Calculated properties

When triclinic MgRu2O8 (P1) is calculated with r2SCAN+rVV10 shifted to the HSE06 gap, the refractive index at long wavelengths is 3.20, the electronic permittivity is 10.2, the refractive index at 589 nm is 2.18, the birefringence at long wavelengths is 1.570, the birefringence at 589 nm is 0.454 and the onset of direct absorption at 1 per μm is 0.63 eV.

When Pb7Bi4Se13 (C2/m) is calculated with r2SCAN+rVV10 shifted to the HSE06 gap, the refractive index at long wavelengths is 3.98, the electronic permittivity is 15.8, the refractive index at 589 nm is 5.47, the birefringence at long wavelengths is 0.441, the birefringence at 589 nm is 1.029 and the onset of direct absorption at 1 per μm is 1.38 eV.

We ran r2SCAN shifted to the HSE06 gap on monoclinic Pm2P3N7 (C2/c) and found that its refractive index at long wavelengths is 2.22, its electronic permittivity is 4.91, its refractive index at 589 nm is 2.27, its birefringence at long wavelengths is 0.093, its birefringence at 589 nm is 0.104 and its Abbe number is 31.

When MnTiV4O12 (C2) is calculated with r2SCAN+U shifted to the HSE06 gap, the refractive index at long wavelengths is 2.16, the electronic permittivity is 4.67, the refractive index at 589 nm is 2.32, the birefringence at long wavelengths is 0.095, the birefringence at 589 nm is 0.119 and the onset of direct absorption at 1 per μm is 2.34 eV.

When EuSO4 (Pnma) is calculated with r2SCAN shifted to the HSE06 gap, the refractive index at long wavelengths is 1.71, the electronic permittivity is 2.92, the refractive index at 589 nm is 1.73, the birefringence at long wavelengths is 0.023, the birefringence at 589 nm is 0.024 and the Abbe number is 52. In experiments on it, the refractive index is 1.67 (BaSO4 type, single crystal, at 589 nm, greatest principal value).

We ran r2SCAN+rVV10 shifted to the HSE06 gap on orthorhombic CsRbHBr3 (Cmcm) and found that its refractive index at long wavelengths is 1.62, its electronic permittivity is 2.63, its refractive index at 589 nm is 1.65, its birefringence at long wavelengths is 0.144, its birefringence at 589 nm is 0.159 and its Abbe number is 35.

When Cu3SbS3 (P212121) is calculated with r2SCAN shifted to the HSE06 gap, the refractive index at long wavelengths is 2.91, the electronic permittivity is 8.45, the refractive index at 589 nm is 3.31, the birefringence at long wavelengths is 0.247, the birefringence at 589 nm is 0.326 and the onset of direct absorption at 1 per μm is 2.30 eV.

We ran r2SCAN shifted to the HSE06 gap on monoclinic NaCrNpO6 (C2/c) and found that its refractive index at long wavelengths is 2.22, its electronic permittivity is 4.95, its refractive index at 589 nm is 2.38, its birefringence at long wavelengths is 0.451, its birefringence at 589 nm is 0.586 and its onset of direct absorption at 1 per μm is 2.39 eV.

We ran r2SCAN shifted to the HSE06 gap with spin–orbit coupling on cubic SrCaAgSb (F-43m) and found that its refractive index at long wavelengths is 7.34, its electronic permittivity is 53.9, its refractive index at 589 nm is 2.79, its onset of direct absorption at 1 per μm is 0.21 eV, its theoretical onset above band gap is 0.04 eV and its onset of direct absorption at 10 per μm is 0.46 eV.

When monoclinic BaCaGeSe4 (P2_1/m) is calculated with r2SCAN+rVV10 shifted to the HSE06 gap, the refractive index at long wavelengths is 2.40, the electronic permittivity is 5.77, the refractive index at 589 nm is 2.56, the birefringence at long wavelengths is 0.026, the birefringence at 589 nm is 0.049 and the onset of direct absorption at 1 per μm is 2.60 eV.

When orthorhombic PmAcS3 (Pnma) is calculated with r2SCAN+rVV10 shifted to the HSE06 gap, the refractive index at long wavelengths is 2.52, the electronic permittivity is 6.36, the refractive index at 589 nm is 2.69, the birefringence at long wavelengths is 0.034, the birefringence at 589 nm is 0.047 and the onset of direct absorption at 1 per μm is 2.67 eV.

When triclinic C24H23BrO3 (P1) is calculated with r2SCAN+rVV10 shifted to the HSE06 gap, the refractive index at long wavelengths is 1.77, the electronic permittivity is 3.13, the refractive index at 589 nm is 1.82, the birefringence at long wavelengths is 0.286, the birefringence at 589 nm is 0.338 and the Abbe number is 20.

We ran r2SCAN shifted to the HSE06 gap on orthorhombic Ca2ZnAsP (Cmc2_1) and found that its refractive index at long wavelengths is 2.95, its electronic permittivity is 8.69, its refractive index at 589 nm is 3.48, its birefringence at long wavelengths is 0.030, its birefringence at 589 nm is 0.114 and its onset of direct absorption at 1 per μm is 1.93 eV.

When orthorhombic SrMgZn2F8 (Cmmm) is calculated with r2SCAN shifted to the HSE06 gap, the refractive index at long wavelengths is 1.45, the electronic permittivity is 2.10, the refractive index at 589 nm is 1.46, the birefringence at long wavelengths is 0.029, the birefringence at 589 nm is 0.030 and the Abbe number is 97.

When monoclinic Cs2SrCeO4 (P2/m) is calculated with r2SCAN shifted to the HSE06 gap, the refractive index at long wavelengths is 1.90, the electronic permittivity is 3.62, the refractive index at 589 nm is 1.95, the birefringence at long wavelengths is 0.114, the birefringence at 589 nm is 0.126 and the Abbe number is 28.

We ran r2SCAN shifted to the HSE06 gap on cubic Cs2Sr2(CO3)3 (I2_13) and found that its refractive index at long wavelengths is 1.63, its electronic permittivity is 2.66, its refractive index at 589 nm is 1.65, its Abbe number is 63, its onset of direct absorption at 1 per μm is 6.83 eV and its theoretical onset above band gap is 0.34 eV.

We ran r2SCAN+rVV10 shifted to the HSE06 gap on K2Li2ThTe4 (C2/m) and found that its refractive index at long wavelengths is 2.43, its electronic permittivity is 5.91, its refractive index at 589 nm is 2.78, its birefringence at long wavelengths is 0.086, its birefringence at 589 nm is 0.158 and its onset of direct absorption at 1 per μm is 2.16 eV.

When monoclinic C8H18N4O3 (C2/c) is calculated with r2SCAN+rVV10 shifted to the HSE06 gap, the refractive index at long wavelengths is 1.63, the electronic permittivity is 2.65, the refractive index at 589 nm is 1.64, the birefringence at long wavelengths is 0.026, the birefringence at 589 nm is 0.026 and the Abbe number is 67.

When monoclinic Ag3BS3 (C2/c) is calculated with r2SCAN shifted to the HSE06 gap, the refractive index at long wavelengths is 2.54, the electronic permittivity is 6.44, the refractive index at 589 nm is 2.74, the birefringence at long wavelengths is 0.206, the birefringence at 589 nm is 0.290 and the onset of direct absorption at 1 per μm is 2.62 eV.

When monoclinic CsK3Tl2Br6 (C2/m) is calculated with r2SCAN+rVV10 shifted to the HSE06 gap, the refractive index at long wavelengths is 1.80, the electronic permittivity is 3.23, the refractive index at 589 nm is 1.84, the birefringence at long wavelengths is 0.015, the birefringence at 589 nm is 0.017 and the Abbe number is 24.

When trigonal (NH4)2TiF6 (P-3m1) is calculated with r2SCAN+rVV10 shifted to the HSE06 gap, the refractive index at long wavelengths is 1.55, the electronic permittivity is 2.39, the refractive index at 589 nm is 1.56, the birefringence at long wavelengths is 0.023, the birefringence at 589 nm is 0.024 and the Abbe number is 58.

We ran r2SCAN+U shifted to the HSE06 gap on triclinic VSb4O12 (P1) and found that its refractive index at long wavelengths is 2.05, its electronic permittivity is 4.21, its refractive index at 589 nm is 2.12, its birefringence at long wavelengths is 0.085, its birefringence at 589 nm is 0.101 and its Abbe number is 19.

When trigonal WMoTe3Se (P3m1) is calculated with r2SCAN+rVV10 shifted to the HSE06 gap, the refractive index at long wavelengths is 3.82, the electronic permittivity is 14.6, the refractive index at 589 nm is 4.52, the birefringence at long wavelengths is 0.784, the birefringence at 589 nm is 1.016 and the onset of direct absorption at 1 per μm is 1.40 eV.

When rhombohedral HfP2S6 (R3) is calculated with r2SCAN+rVV10 shifted to the HSE06 gap, the refractive index at long wavelengths is 2.49, the electronic permittivity is 6.21, the refractive index at 589 nm is 2.67, the birefringence at long wavelengths is 0.256, the birefringence at 589 nm is 0.317 and the Abbe number is 9.9.

When ZnTe6O13 (R-3) is calculated with r2SCAN shifted to the HSE06 gap, the refractive index at long wavelengths is 2.19, the electronic permittivity is 4.80, the refractive index at 589 nm is 2.27, the birefringence at long wavelengths is 0.077, the birefringence at 589 nm is 0.097 and the Abbe number is 21.

We ran r2SCAN+rVV10 shifted to the HSE06 gap on cubic Fr2RbCmCl6 (Fm-3m) and found that its refractive index at long wavelengths is 1.64, its electronic permittivity is 2.70, its refractive index at 589 nm is 1.66, its Abbe number is 44, its onset of direct absorption at 1 per μm is 5.94 eV and its theoretical onset above band gap is 0.24 eV.

We ran r2SCAN shifted to the HSE06 gap on Ca3Ce2ZrP6 (C2/m) and found that its refractive index at long wavelengths is 3.71, its electronic permittivity is 13.8, its refractive index at 589 nm is 3.67, its birefringence at long wavelengths is 0.432, its birefringence at 589 nm is 0.743 and its onset of direct absorption at 1 per μm is 1.38 eV.

We ran r2SCAN+rVV10 shifted to the HSE06 gap on monoclinic Rb2Er2TeS6 (C2/m) and found that its refractive index at long wavelengths is 2.47, its electronic permittivity is 6.08, its refractive index at 589 nm is 2.71, its birefringence at long wavelengths is 0.232, its birefringence at 589 nm is 0.339 and its Abbe number is 6.6.

When alpha-La2W2O9 is calculated with r2SCAN shifted to the HSE06 gap, the refractive index at long wavelengths is 2.13, the electronic permittivity is 4.55, the refractive index at 589 nm is 2.19, the birefringence at long wavelengths is 0.133, the birefringence at 589 nm is 0.154 and the Abbe number is 30.

When rhombohedral Na2UO3(TeO3) (R3) is calculated with r2SCAN shifted to the HSE06 gap, the refractive index at long wavelengths is 2.24, the electronic permittivity is 5.00, the refractive index at 589 nm is 2.39, the birefringence at long wavelengths is 0.035, the birefringence at 589 nm is 0.048 and the onset of direct absorption at 1 per μm is 3.09 eV.

We ran r2SCAN shifted to the HSE06 gap on monoclinic Na2Ga2O3 (C2/m) and found that its refractive index at long wavelengths is 1.87, its electronic permittivity is 3.52, its refractive index at 589 nm is 1.93, its birefringence at long wavelengths is 0.032, its birefringence at 589 nm is 0.043 and its Abbe number is 21.

When orthorhombic AgHg2AsO4 (Pbam) is calculated with r2SCAN shifted to the HSE06 gap, the refractive index at long wavelengths is 2.23, the electronic permittivity is 4.99, the refractive index at 589 nm is 2.40, the birefringence at long wavelengths is 0.244, the birefringence at 589 nm is 0.347 and the onset of direct absorption at 1 per μm is 2.67 eV.